Calculated properties

Compound  Symmetry  Method  Remark  Result
PtHg2  P4/mmm  MS2  -  volume of the conventional unit cell (Z = 1) 65.36 Å³
Pt2AuZn7  P3m1  r2SCAN  -  volume of the unit cell 162.7 Å³; number of formula units Z 1
trigonal Ba3Ca2Cu6Mg6P12Sr4  P-3  HSE06  -  volume of the conventional unit cell 734.6 Å³; number of formula units Z 1
orthorhombic CuGeIn2O6  Pnma  r²SCAN+rVV10  -  unit cell volume (40 atoms) 455.2 Å³
tetragonal O2V  I4/m  PBE  -  cell volume (Z = 8) 294.3 Å³
Pd3Ag2Bi  Cmmm  OFR2  -  cell volume V 203.5 Å³; number of formula units Z 2
GaB2N2P  P3m1  r²SCAN+D3(BJ)  -  volume of the unit cell 56.16 Å³; number of atoms in the cell 6; volume per atom 9.360 Å³
monoclinic AlGaO3  Cm  PBEsol  -  unit cell volume (Z = 4) 200.0 Å³; volume per atom 10.00 Å³
tetragonal FeGa2Te4  P-42m  HSE06  not the ground state  unit cell volume 218.0 Å³; number of formula units Z 1
orthorhombic Bi2OS2  Cmc21  PBEsol  -  unit-cell volume (20 atoms) 434.2 Å³
monoclinic Cu2Mn8Se9  Cm  r2SCAN  -  unit cell volume 901.4 Å³; number of formula units Z 2; volume per atom 23.72 Å³
rhombohedral GeSe2  R-3m  r²SCAN+rVV10  doubtful: it relaxed to a cell whose proportions differ from the given one's by over 8%  unit cell volume (hexagonal axes) 211.2 Å³; number of formula units Z 3; volume per atom 23.46 Å³
trigonal Ag2H8SiZn  P3m1  r2SCAN  -  cell volume 170.1 Å³; number of atoms in the cell 12
tetragonal Ba3Nb5O15  P4/mbm  r2SCAN  -  unit-cell volume (Z = 2) 637.1 Å³
monoclinic BiO4V  -  HSE06  -  unit cell volume 303.7 Å³; number of atoms in the cell 24
monoclinic C6CrMo2Nb3  C2/m  HSE06  -  unit cell volume (Z = 2) 259.3 Å³; volume per atom 10.80 Å³
trigonal C9Ge7  P3m1  PET-OMat-S (machine-learned potential)  -  volume of the unit cell (16 atoms) 186.0 Å³
monoclinic CN2Sc6  C2/m  HISS  -  unit cell volume (18 atoms) 293.2 Å³
tetragonal Cl4Cs2Pt  P4/mmm  r²SCAN+rVV10  -  volume of the conventional unit cell (Z = 1) 248.8 Å³
zinc-blende GaBi  F-43m  WC  -  unit cell volume (8 atoms) 259.5 Å³
tetragonal AlCu2Ga5Ir2Ni2  I4mm  PBEsol  -  unit cell volume 309.7 Å³; number of atoms in the cell 24
HfV2O7  Pa-3  PBEsol  -  conventional cell volume (Z = 4) 697.3 Å³; volume per atom 17.43 Å³
A15 V3Pd  Pm-3n  PBEsol  -  cell volume 107.2 Å³; number of atoms in the cell 8
rhombohedral Ag6Ni  R-3m  PET-OMat-S (machine-learned potential)  -  volume of the conventional unit cell (hexagonal axes) 353.7 Å³; number of atoms in the cell 21